Calculated properties

When Au3Cu2BiIn2Sn [P3m1] is calculated with GGA-PBE, the conventional cell volume is 206.7 Å³, the number of atoms in the cell is 9 and the volume per atom is 22.97 Å³.
We ran LDA on bismuth selenochloride (BiSeCl) [#62] and found that its conventional cell volume is 314.1 Å³, its number of atoms in the cell is 12 and its volume per atom is 26.18 Å³.
We ran r²SCAN on La₄NiN [#63] and found that its conventional cell volume is 648.0 Å³ and its number of atoms in the cell is 24.
When HfTi2C [Cmmm] is calculated with GGA-PBEsol, the conventional cell volume is 121.5 Å³ and the number of formula units Z is 2.